[DFT (r2SCAN)] orthorhombic GdY2Cu3In3 (Amm2): electric field gradient Vzz at Gd = -4.74 ×10²¹ V/m², (Vxx − Vyy)/Vzz at the Gd site = 0.82, magnitude of e²qQ/h at the Gd site = 146 MHz, highest-frequency Gd NQR line = 80.5 MHz, electric field gradient Vzz at Y = -2.64 ×10²¹ V/m², (Vxx − Vyy)/Vzz at the Y site = 0.53
[r²SCAN+U] monoclinic Ag2CuF6 (P2_1/c): electric field gradient Vzz at Ag = -15.4 ×10²¹ V/m², (Vxx − Vyy)/Vzz at the Ag site = 0.09, electric field gradient Vzz at Cu = -20.3 ×10²¹ V/m², (Vxx − Vyy)/Vzz at the Cu site = 0.04, magnitude of e²qQ/h at the Cu site = 108 MHz, highest-frequency Cu NQR line = 54.1 MHz
[r²SCAN+rVV10] monoclinic C16H18BrNO2 (P2_1): electric field gradient Vzz at N = 2.53 ×10²¹ V/m², (Vxx − Vyy)/Vzz at the N site = 0.21, magnitude of e²qQ/h at the N site = 1.25 MHz, highest-frequency N NQR line = 1.01 MHz, electric field gradient Vzz at Br = 71.9 ×10²¹ V/m², (Vxx − Vyy)/Vzz at the Br site = 0.13
[DFT (r2SCAN)] tetragonal Na2GeTeS4 (I-4): electric field gradient Vzz at S = -14.7 ×10²¹ V/m², (Vxx − Vyy)/Vzz at the S site = 0.92, magnitude of e²qQ/h at the S site = 24.6 MHz, highest-frequency S NQR line = 13.9 MHz
[r²SCAN+U] AgNiIrF6 (P-31c): electric field gradient Vzz at Ag = -2.81 ×10²¹ V/m², (Vxx − Vyy)/Vzz at the Ag site = 0.00, electric field gradient Vzz at Ni = 0.51 ×10²¹ V/m², (Vxx − Vyy)/Vzz at the Ni site = 0.00, magnitude of e²qQ/h at the Ni site = 1.98 MHz, highest-frequency Ni NQR line = 0.992 MHz
[DFT (r2SCAN)] orthorhombic YRhIr (Imma): electric field gradient Vzz at Y = -0.61 ×10²¹ V/m², (Vxx − Vyy)/Vzz at the Y site = 0.93, electric field gradient Vzz at Rh = -7.71 ×10²¹ V/m², (Vxx − Vyy)/Vzz at the Rh site = 0.06
[r²SCAN+U] Pb2ZnCoO6 (R3): electric field gradient Vzz at Zn = 2.89 ×10²¹ V/m², (Vxx − Vyy)/Vzz at the Zn site = 0.00, magnitude of e²qQ/h at the Zn site = 8.53 MHz, highest-frequency Zn NQR line = 2.56 MHz, electric field gradient Vzz at Co = 10.0 ×10²¹ V/m², (Vxx − Vyy)/Vzz at the Co site = 0.00
[r²SCAN+rVV10] triclinic C18H14O (P-1): electric field gradient Vzz at O = -16.7 ×10²¹ V/m², (Vxx − Vyy)/Vzz at the O site = 0.07, magnitude of e²qQ/h at the O site = 10.3 MHz, highest-frequency O NQR line = 3.10 MHz
[DFT (r2SCAN)] hexagonal Mg6AuGa2 (P-62m): electric field gradient Vzz at Ga = 8.72 ×10²¹ V/m², (Vxx − Vyy)/Vzz at the Ga site = 0.00, magnitude of e²qQ/h at the Ga site = 36.0 MHz, highest-frequency Ga NQR line = 18.0 MHz
[DFT (r2SCAN)] tetragonal Zn4Ga4Al (I4/mmm): electric field gradient Vzz at Zn = -0.67 ×10²¹ V/m², (Vxx − Vyy)/Vzz at the Zn site = 0.47, magnitude of e²qQ/h at the Zn site = 1.99 MHz, highest-frequency Zn NQR line = 0.573 MHz, electric field gradient Vzz at Ga = 1.38 ×10²¹ V/m², (Vxx − Vyy)/Vzz at the Ga site = 0.83
[DFT (r2SCAN)] Hf2RuIn (P4/mmm): electric field gradient Vzz at Hf = 4.27 ×10²¹ V/m², (Vxx − Vyy)/Vzz at the Hf site = 0.00, magnitude of e²qQ/h at the Hf site = 348 MHz, highest-frequency Hf NQR line = 74.5 MHz, electric field gradient Vzz at Ru = 3.23 ×10²¹ V/m², (Vxx − Vyy)/Vzz at the Ru site = 0.00
[DFT (r2SCAN)] trigonal Ag2Sc2ZrS6 (P-31m): electric field gradient Vzz at Zr = -0.46 ×10²¹ V/m², (Vxx − Vyy)/Vzz at the Zr site = 0.00, magnitude of e²qQ/h at the Zr site = 1.97 MHz, highest-frequency Zr NQR line = 0.592 MHz, electric field gradient Vzz at S = -3.25 ×10²¹ V/m², (Vxx − Vyy)/Vzz at the S site = 0.31
[DFT (r2SCAN)] monoclinic Ba2Pt3NbO12 (C2): electric field gradient Vzz at Ba = -4.98 ×10²¹ V/m², (Vxx − Vyy)/Vzz at the Ba site = 0.50, magnitude of e²qQ/h at the Ba site = 28.4 MHz, highest-frequency Ba NQR line = 14.8 MHz, electric field gradient Vzz at Nb = 3.88 ×10²¹ V/m², (Vxx − Vyy)/Vzz at the Nb site = 0.74
[DFT (r2SCAN)] Rb2TiCl2F4 (C2/m): electric field gradient Vzz at F = 4.30 ×10²¹ V/m², (Vxx − Vyy)/Vzz at the F site = 0.67
[DFT (r2SCAN)] tetragonal Ca2IrCu3Ge4 (P-4m2): electric field gradient Vzz at Ca = -0.50 ×10²¹ V/m², (Vxx − Vyy)/Vzz at the Ca site = 0.28, magnitude of e²qQ/h at the Ca site = 0.488 MHz, highest-frequency Ca NQR line = 0.104 MHz
[DFT (r2SCAN)] orthorhombic SrCaMg (Pnma): electric field gradient Vzz at Sr = 1.23 ×10²¹ V/m², (Vxx − Vyy)/Vzz at the Sr site = 0.35, magnitude of e²qQ/h at the Sr site = 9.06 MHz, highest-frequency Sr NQR line = 1.49 MHz, electric field gradient Vzz at Ca = -0.04 ×10²¹ V/m², electric field gradient Vzz at Mg = -0.11 ×10²¹ V/m²